First-principles data

With PBEsol, we obtain for tetragonal MnPt6Zn [P4/mmm] a unit cell volume (8 atoms) of 115.8 Å³ and a volume per atom of 14.47 Å³.

With PBEsol, we obtain for orthorhombic Ir4AgCu [Amm2] a unit cell volume (Z = 2) of 168.9 Å³.

Calculations on Dy6Ni2Ga [Immm] with r2SCAN yield a unit cell volume (Z = 4) of 869.4 Å³.

Calculations on CH2ClF [P21] with rVV10 (remark: doubtful: two programs disagree under rVV10) yield a unit cell volume (Z = 2) of 128.0 Å³ and a volume per atom of 12.80 Å³.

Calculations on orthorhombic Sc4TaP5 [Immm] with r2SCAN yield a unit cell volume of 360.5 Å³ and a number of formula units Z of 2.

Calculations on trigonal sulfur [P3_121] with LDA yield a unit cell volume (3 atoms) of 62.81 Å³ and a volume per atom of 20.94 Å³.

Calculations on monoclinic K2LiBO3 [C2] with r2SCAN yield a unit cell volume (28 atoms) of 377.4 Å³ and a volume per atom of 13.48 Å³.

With SevenNet-l3i5 (machine-learned potential), we obtain for trigonal Ti4V2C3 [P31m] a unit cell volume (9 atoms) of 111.9 Å³ and a volume per atom of 12.43 Å³.